Simulation summary

Task: estimate the HSE result for TlBiMgBr6 (P-31c).
Answer: theoretical bandgap 3.68 eV

Q: What does HSE give for substitutional copper on the silicon site (CuSi) in a-Si<sub>3</sub>N<sub>4</sub> (remark: this method missed its lab check in oxides; a learned potential made the glass)?
A: The standard deviation over sites of the vertical charge transition level above the VBM, charge -1 to -2 is 0.29 eV, the standard deviation over sites of the vertical charge transition level above the VBM, charge -2 to -3 is 0.37 eV and the standard deviation over sites of the vertical charge transition level above the VBM, charge -3 to -2 is 0.53 eV.

Q: What does r²SCAN give for Ca4GaSi3 (Pmm2)?
A: The G is 41.0 GPa, the Young modulus is 97.7 GPa, the Poisson's ratio ν is 0.19, the calculated density is 2.68 g/cm^3, the K is 52.6 GPa and the universal anisotropy index A^U is 0.09.

Task: estimate the r2SCAN+rVV10 shifted to the HSE06 gap result for CrGeSe<sub>3</sub> (#11).
Answer: theoretical offset of the absorption onset above the band gap 0.99 eV, direct optical absorption onset E<sub>onset</sub> at 10 μm⁻¹ 1.30 eV, α<sub>direct</sub> at λ = 589 nm 45 per μm and ideal PCE at 0.5 μm absorber thickness (direct transitions only) 0.4 %

Q: What does r2SCAN+U give for ZnFeCrO<sub>4</sub> (#74)?
A: The cell volume per atom is 10.5 Å^3/atom.

Task: estimate the r2SCAN shifted to the HSE06 gap result for NaMgBeF<sub>5</sub> (#15).
Answer: direct optical absorption onset E<sub>onset</sub> at 1 μm⁻¹ 9.67 eV, theoretical offset of the absorption onset above the band gap 0.15 eV, direct optical absorption onset E<sub>onset</sub> at 10 μm⁻¹ 10.41 eV, α<sub>direct</sub> at λ = 589 nm 0.00 per μm and ideal PCE at 0.5 μm absorber thickness (direct transitions only) 0.0 %

Q: What does MS2 give for CsDyCdSe3 (Cmcm)?
A: The formation energy is -1.44 eV atom⁻¹.

Task: estimate the r²SCAN result for Li2Be2O3 (C2/c).
Answer: energy above the ground-state hull 9 meV/atom, cohesive energy E<sub>c</sub> 5.30 eV atom⁻¹ and calculated density 2.62 g/cm^3

Task: estimate the OFR2 result for a neutral tungsten monovacancy (VW) in ordered Zr<sub>0.5</sub>Ti<sub>0.5</sub>WSi<sub>4</sub> (#21) (24-atom simulation cell, with respect to the elemental phases) (remark: doubtful: it includes the strain energy of another functional's geometry).
Answer: formation energy E<sub>f</sub> 2.59 eV

Task: estimate the r²SCAN result for the (100) surface of ScZr2In3 (Cmmm) (13.2 Å film).
Answer: electron work function 3.87 eV

Q: What does HSE give for MnRu<sub>2</sub>Bi (#225) (fixed MnRu<sub>2</sub>Sb cell)?
A: The electronic density of states near the Fermi level (within about 0.2 eV) is 0.293 states/eV per atom, the spin polarisation near the Fermi level is 57.25 % and the max. atomic spin moment m<sub>s</sub> is 4.143 μ_B.

Q: What does r2SCAN+rVV10 give for rhombohedral La₇AsBr₁₂ (#148)?
A: The worst-axis ρ<sub>0λ</sub> is 354 ×10⁻¹⁶ Ω m².

Q: What does r²SCAN give for FeNi<sub>4</sub>Cu<sub>2</sub> (#12)?
A: The compression modulus is 195 GPa.

Q: What does r²SCAN give for LaScMgGe<sub>2</sub> (#119)?
A: The partial DOS of La 5d states at E<sub>F</sub> per eV and La atom is 0.48, the partial DOS of La 4f states at E<sub>F</sub> per eV and La atom is 0.051, the partial DOS of Sc 3d states at E<sub>F</sub> per eV and Sc atom is 0.49, the partial DOS of Ge 4s states at E<sub>F</sub> per eV and Ge atom is 0.011 and the partial DOS of Ge 4p states at E<sub>F</sub> per eV and Ge atom is 0.12.

Q: What does LDA give for Ag<sub>3</sub>BrI<sub>2</sub> (#44)?
A: The cell volume per atom is 31.1 Å^3/atom.

Q: What does r2SCANh give for Y<sub>2</sub>CS (#166)?
A: The net magnetization is 0.00 μB per atom.

Task: estimate the r2SCAN + spin-orbit coupling result for positive charge carriers (holes) in hexagonal BaHfSi₃O₉ (#188).
Answer: maximum S²σ/τ at 300 K 12 ×10¹⁰ W/(m K² s), maximum S²σ/τ at 600 K 23 ×10¹⁰ W/(m K² s) and maximum S²σ/τ at 900 K 27 ×10¹⁰ W/(m K² s)

Q: What does r2SCAN + spin-orbit coupling give for C<sub>2</sub>H<sub>4</sub>N<sub>2</sub>O<sub>2</sub> (#14)?
A: The spin-orbit-induced spin splitting in the valence band is 0.00 meV, the VB spin-splitting coefficient α is 0.00 eV Å, the conduction band spin-splitting energy is 0.00 meV and the spin-splitting strength α in the conduction band is 0.00 eV Å.

Task: estimate the r²SCAN result for SrRh<sub>2</sub>Zn (#166).
Answer: G 31.3 GPa, Young modulus 83.0 GPa, Poisson's ratio ν 0.33, calculated density 6.72 g/cm^3, K 74.3 GPa and universal anisotropy index A^U 6.3

Task: estimate the HSEsol+SOC result for neutral zinc on the magnesium site (ZnMg) in ordered Mg<sub>0.25</sub>Cd<sub>0.5</sub>Zn<sub>0.25</sub>Se (#6) (calculated in a cell of 32 atoms).
Answer: theoretical largest energy gap near the Fermi level 1.767 eV and theoretical energy gap between occupied and unoccupied states 1.767 eV

Task: estimate the r²SCAN result for LuAgSi (P-62m).
Answer: interband ε<sub>2</sub> at 0.5 eV 23, interband ε<sub>2</sub> at 0.75 eV 15, interband ε<sub>2</sub> at 1 eV 18, interband ε<sub>2</sub> at 1.25 eV 26, interband ε<sub>2</sub> at 1.5 eV 24 and interband ε<sub>2</sub> at 2 eV 18

Q: What does r²SCAN give for AgAu (Pmmn)?
A: The formation energy is -0.05 eV atom⁻¹.
In the lab, Ag0.5Au0.5 (alloy, Fm-3m) shows a formation enthalpy of -0.95 kcal/mol (solid solution).

Task: estimate the r2SCAN+U result for FeSc(AsO<sub>4</sub>)<sub>2</sub> (#119) (600 K).
Answer: κ<sub>lat</sub> 2.2 W/(m K), lattice thermal conductivity κ<sub>pure</sub> of isotopically pure material 2.2 W/(m K), phonon thermal conductivity κ<sub>ph</sub> in grains of size 100 nm 2.0 W/(m K), lattice thermal diffusivity α<sub>L</sub> 0.65 mm²/s, volumetric heat capacity at constant volume 3.35 MJ/(m³ K) and anharmonic phonon linewidth as a percentage of phonon frequency (weighted by heat capacity) 7.6

Task: estimate the r2SCAN+rVV10 shifted to the HSE06 gap result for monoclinic Rb₃Tb₂DyTe₆ (#12) (remark: 4f levels left out).
Answer: theoretical offset of the absorption onset above the band gap 0.95 eV, direct optical absorption onset E<sub>onset</sub> at 10 μm⁻¹ 2.95 eV, α<sub>direct</sub> at λ = 589 nm 0.00 per μm and ideal PCE at 0.5 μm absorber thickness (direct transitions only) 3.8 %